Simulation summary

PBEsol run on monoclinic Ba2PdPtTe2 (space group #7) finished: mean Pd–neighbor distance (3 nearest neighbors) = 2.660 angstrom, mean Pt–neighbor distance (3 nearest neighbors) = 2.664 angstrom